r2SCAN+U predicts that monoclinic Ni5O8 in C2/m has a unit-cell volume of 246.0 Å³, a number of atoms in the cell of 26 and a volume per atom of 9.460 Å³.

PET-MAD-S 1.6+D3(BJ) (machine-learned potential) predicts that orthorhombic AlGaPo4Sr in I222 has a volume of the conventional unit cell (Z = 2) of 488.5 Å³ and a volume per atom of 34.90 Å³.

BEEF-vdW gives hexagonal O2RbSc in P63/mmc a cell volume V (Z = 2) of 121.9 Å³ and a volume per atom of 15.24 Å³.

r2SCAN predicts that Zr2TiNi4As4 in Pm has a volume of the unit cell (Z = 1) of 171.9 Å³.

r2SCAN gives L12 GeNi3 a unit cell volume of 44.22 Å³, a number of atoms in the cell of 4 and a volume per atom of 11.06 Å³.

r2SCAN+rVV10 predicts that NbGa31Sb8As24 in R3m has a unit cell volume (hexagonal axes) of 4620 Å³, a number of formula units Z of 3 and a volume per atom of 24.06 Å³.

PET-OMAD-S (machine-learned potential) predicts that orthorhombic Ag3Al8Cu in C222 has a volume of the conventional unit cell of 397.2 Å³ and a number of atoms in the cell of 24.

r2SCAN gives orthorhombic OsPt2 in Immm a volume of the unit cell (Z = 2) of 88.68 Å³.